Task: estimate the r2SCAN+rVV10 and r2SCAN result for CsSb [P212121].
Answer: elastic constant C44 5.0 GPa, elastic constant C55 8.6 GPa and elastic constant C66 2.5 GPa

Q: What does r2SCAN meta-GGA give for AlCoIrY2 [Imm2]?
A: The elastic constant C44 is 27.3 GPa, the elastic constant C55 is 49.7 GPa and the elastic constant C66 is 44.5 GPa.

Task: estimate the r2SCAN meta-GGA result for BaGa4 [I4/mmm].
Answer: elastic constant C11 90.4 GPa, elastic constant C12 29.7 GPa, elastic constant C13 37.9 GPa, elastic constant C33 95.1 GPa, elastic constant C44 44.9 GPa and elastic constant C66 43.4 GPa

Task: estimate the r2SCAN+rVV10 result for LaSe2 [P4/nmm].
Answer: elastic constant C11 129 GPa, elastic constant C12 62.6 GPa, elastic constant C13 42.0 GPa, elastic constant C33 132 GPa, elastic constant C44 36.7 GPa and elastic constant C66 28.1 GPa

Task: estimate the r2SCAN+rVV10 result for C10H9NO6Zn [P-1].
Answer: elastic constant C44 20.2 GPa, elastic constant C55 14.0 GPa, elastic constant C66 10.3 GPa, elastic constant C14 4.9 GPa, elastic constant C15 0.0 GPa and elastic constant C16 -13.8 GPa

Q: What does r2SCAN meta-GGA give for Cd2H2O6S [C2/c]?
A: The elastic constant C11 is 116 GPa, the elastic constant C12 is 52.6 GPa, the elastic constant C13 is 57.2 GPa, the elastic constant C22 is 98.5 GPa, the elastic constant C23 is 57.6 GPa and the elastic constant C33 is 116 GPa.

Q: What does r2SCAN+rVV10 give for C12H8CuN5S2 [P-1]?
A: The elastic constant C11 is 39.3 GPa, the elastic constant C12 is 12.3 GPa, the elastic constant C13 is 5.9 GPa, the elastic constant C22 is 20.6 GPa, the elastic constant C23 is 9.4 GPa and the elastic constant C33 is 20.9 GPa.

Q: What does r2SCAN+U give for MnO4W [C2/c]?
A: The elastic constant C11 is 254 GPa, the elastic constant C12 is 40.1 GPa, the elastic constant C13 is 108 GPa, the elastic constant C22 is 84.4 GPa, the elastic constant C23 is 59.4 GPa and the elastic constant C33 is 245 GPa.

Q: What does r2SCAN meta-GGA give for AsEuLiS3 [P21/c]?
A: The elastic constant C44 is 29.3 GPa, the elastic constant C55 is 23.0 GPa, the elastic constant C66 is 22.7 GPa, the elastic constant C15 is 13.1 GPa, the elastic constant C25 is 2.5 GPa and the elastic constant C35 is 3.5 GPa.

Q: What does r2SCAN meta-GGA give for Mg3WPt12 [P4/mmm]?
A: The elastic constant C11 is 313 GPa, the elastic constant C12 is 178 GPa, the elastic constant C13 is 178 GPa, the elastic constant C33 is 307 GPa, the elastic constant C44 is 116 GPa and the elastic constant C66 is 119 GPa.

Task: estimate the r2SCAN+rVV10 result for BBaSe3 [P21/c].
Answer: elastic constant C11 51.7 GPa, elastic constant C12 20.4 GPa, elastic constant C13 31.6 GPa, elastic constant C22 40.1 GPa, elastic constant C23 18.8 GPa and elastic constant C33 36.4 GPa

Q: What does r2SCAN+U give for NiMnSbO6 [P-31c]?
A: The elastic constant C11 is 321 GPa, the elastic constant C12 is 137 GPa, the elastic constant C13 is 95.7 GPa, the elastic constant C33 is 197 GPa, the elastic constant C44 is 54.5 GPa and the elastic constant C15 is -22.3 GPa.

Q: What does r2SCAN+rVV10 give for C7H8MnN4O3 [P-1]?
A: The elastic constant C44 is 19.4 GPa, the elastic constant C55 is 14.6 GPa, the elastic constant C66 is 11.9 GPa, the elastic constant C14 is -0.7 GPa, the elastic constant C15 is 3.2 GPa and the elastic constant C16 is -1.4 GPa.

Task: estimate the r2SCAN meta-GGA result for Cu2ZrSe2S [C2/m].
Answer: elastic constant C11 104 GPa, elastic constant C12 35.8 GPa, elastic constant C13 34.8 GPa, elastic constant C22 116 GPa, elastic constant C23 33.1 GPa and elastic constant C33 62.2 GPa

Task: estimate the r2SCAN meta-GGA result for La3ZnAl2 [P4/mmm].
Answer: elastic constant C11 69.7 GPa, elastic constant C12 35.0 GPa, elastic constant C13 41.4 GPa, elastic constant C33 68.3 GPa, elastic constant C44 42.2 GPa and elastic constant C66 42.5 GPa

Task: estimate the r2SCAN+rVV10 result for C11H20N2O3 [P1].
Answer: elastic constant C45 0.6 GPa, elastic constant C46 0.5 GPa and elastic constant C56 -1.3 GPa

Q: What does r2SCAN meta-GGA give for V2W2Cr [C2/m]?
A: The elastic constant C44 is 85.8 GPa, the elastic constant C55 is 80.3 GPa, the elastic constant C66 is 126 GPa, the elastic constant C15 is -16.0 GPa, the elastic constant C25 is -22.3 GPa and the elastic constant C35 is 36.1 GPa.

Task: estimate the r2SCAN meta-GGA result for Ca3N2Si2 [P21/m].
Answer: elastic constant C46 -4.6 GPa

Task: estimate the r2SCAN meta-GGA result for BaLaGe2 [Cmcm].
Answer: elastic constant C11 90.7 GPa, elastic constant C12 24.7 GPa, elastic constant C13 35.1 GPa, elastic constant C22 66.1 GPa, elastic constant C23 12.2 GPa and elastic constant C33 97.5 GPa

Task: estimate the r2SCAN meta-GGA result for Y6Ni2Al [Immm].
Answer: elastic constant C11 89.4 GPa, elastic constant C12 40.3 GPa, elastic constant C13 51.4 GPa, elastic constant C22 98.0 GPa, elastic constant C23 35.0 GPa and elastic constant C33 98.7 GPa

Task: estimate the r2SCAN+rVV10 result for KTe2Zr [R3m].
Answer: elastic constant C11 57.4 GPa, elastic constant C13 26.9 GPa, elastic constant C33 72.1 GPa, elastic constant C44 25.5 GPa and elastic constant C14 -4.5 GPa

Task: estimate the r2SCAN meta-GGA result for Cs3PuO4(OH)2·H2O [P21/c].
Answer: elastic constant C11 33.7 GPa, elastic constant C12 14.6 GPa, elastic constant C13 20.8 GPa, elastic constant C22 41.3 GPa, elastic constant C23 21.4 GPa and elastic constant C33 46.0 GPa

Q: What does r2SCAN meta-GGA give for Ca2NSn [Cmcm]?
A: The elastic constant C44 is 48.9 GPa, the elastic constant C55 is 36.8 GPa and the elastic constant C66 is 23.1 GPa.

Q: What does r2SCAN+U give for B4Ho2NiO10 [P21/c]?
A: The elastic constant C44 is 137 GPa, the elastic constant C55 is 135 GPa, the elastic constant C66 is 118 GPa, the elastic constant C15 is -2.2 GPa, the elastic constant C25 is -5.4 GPa and the elastic constant C35 is 1.8 GPa.

Q: What does r2SCAN+U+rVV10 give for CsI3Ti [C2/c]?
A: The elastic constant C44 is 1.9 GPa, the elastic constant C55 is 2.1 GPa, the elastic constant C66 is 10.4 GPa, the elastic constant C15 is -0.3 GPa, the elastic constant C25 is -0.1 GPa and the elastic constant C35 is 1.1 GPa.

Q: What does r2SCAN meta-GGA give for Tb2CoGa8 [P4/mmm]?
A: The elastic constant C11 is 171 GPa, the elastic constant C12 is 42.9 GPa, the elastic constant C13 is 45.9 GPa, the elastic constant C33 is 169 GPa, the elastic constant C44 is 51.5 GPa and the elastic constant C66 is 51.3 GPa.

Task: estimate the r2SCAN meta-GGA result for GaRh2Y2 [Immm].
Answer: elastic constant C11 179 GPa, elastic constant C12 97.9 GPa, elastic constant C13 95.9 GPa, elastic constant C22 196 GPa, elastic constant C23 52.0 GPa and elastic constant C33 169 GPa

Q: What does r2SCAN meta-GGA give for SbSc6Se3 [P21/m]?
A: The elastic constant C46 is 1.6 GPa.

Task: estimate the r2SCAN+rVV10 result for AgRb2S4Sb [P21/c].
Answer: elastic constant C44 11.2 GPa, elastic constant C55 12.6 GPa, elastic constant C66 12.1 GPa, elastic constant C15 -2.9 GPa, elastic constant C25 1.8 GPa and elastic constant C35 7.9 GPa

Q: What does r2SCAN+rVV10 and r2SCAN give for CH5FO4PSc [P212121]?
A: The elastic constant C44 is 44.0 GPa, the elastic constant C55 is 23.8 GPa and the elastic constant C66 is 26.5 GPa.

Task: estimate the r2SCAN meta-GGA result for AgCl2F4Pd [P-1].
Answer: elastic constant C24 -3.2 GPa, elastic constant C25 -7.3 GPa, elastic constant C26 1.0 GPa, elastic constant C34 -15.1 GPa, elastic constant C35 -2.9 GPa and elastic constant C36 -2.1 GPa

Q: What does r2SCAN meta-GGA give for Ba2GeO4 [P21/m]?
A: The elastic constant C44 is 20.4 GPa, the elastic constant C55 is 29.3 GPa, the elastic constant C66 is 13.3 GPa, the elastic constant C15 is -23.0 GPa, the elastic constant C25 is -2.1 GPa and the elastic constant C35 is -15.0 GPa.